Calculated properties

PBEsol+DMFT predicts that BCNbZr (space group P4/mmm) has a largest screened d-shell local moment in the paramagnetic phase of 0.051 μ_B, a maximum instantaneous local moment of a d shell of 1.645 μ_B and a quasiparticle mass renormalisation of 1.025.
DFT-HSE06 gives AgCl6Np (space group R-3) a theoretical smallest valence-to-conduction band separation at the same k-point of 1.66 eV.
rVV10 predicts that ReSe3TeZr (space group P3m1) (at 4 GPa) has a minimum optical phonon frequency ω_min at the Γ point (imaginary modes negative) of 26.70 cm-1.
DFT-r2SCAN gives Ga2Ru3Y5 (space group I213) a V/N of 22.0 A^3/atom.
DFT-HSE06 predicts that Mn2O8P2Sr (space group P-1) has a theoretical smallest valence-to-conduction band separation at the same k-point of 5.03 eV.
DFT-r2SCAN gives a neutral Hf vacancy in Hf3Co8Cu (space group R3m) (site 3a at 0 0 0.51, Hf-rich) a defect formation energy (no ionic relaxation) of 3.23 eV and a total magnetic moment change ΔM of 2.3 μ_B.
DFT-r2SCAN predicts that ZrCu3Zn2 (space group P63/mmc) has a L* of 79, a CIELAB a* (+ red, − green) of 4, a b* coordinate in CIELAB colour space of 9 and a CIELAB chroma C* of 10.
DFT-PBEsol gives Au3S4Ta (space group P-43m) a single-crystal elastic constant C44 of 15.33 GPa, a polycrystalline Poisson's ratio ν (Hill average) of 0.284, a v_L (polycrystal) of 3.070 km/s, an isotropic aggregate V_S of 1.685 km/s and an elastic-constant Debye temperature T_D of 190.8 K.
r2SCAN+rVV10 gives P-3m1 SnS2(0001) on P42/nmc ZrO2(101) a work of separation per unit area of 0.471 J/m^2, a shortest film–substrate distance of 3.03 Å and a potential step due to the interface dipole of -0.579 eV.
DFT-r2SCAN predicts that In6LaMg6 (space group Immm) has a La 5d projected DOS at the Fermi level (states/eV per La atom) of 0.53, a La 4f projected DOS at the Fermi level (states/eV per La atom) of 0.17, an In 5s projected DOS at the Fermi level (states/eV per In atom) of 0.095 and an In 5p projected DOS at the Fermi level (states/eV per In atom) of 0.37.
r2SCAN+rVV10 shifted to the HSE06 gap gives Br8Li2PaSr (space group P-1) a zero-frequency electronic refractive index of 1.73, a high-frequency relative permittivity of 3.00, a n(589 nm) of 1.76, a static electronic birefringence of 0.035, a birefringence at a wavelength of 589 nm of 0.038 and a constringence of 39.
r2SCAN with spin–orbit coupling gives holes in CaHfS3 (space group Pnma) a maximum PF/τ at 300 K with a Seebeck coefficient of at least 100 μV/K in magnitude of 4.2 ×10¹⁰ W/(m K² s).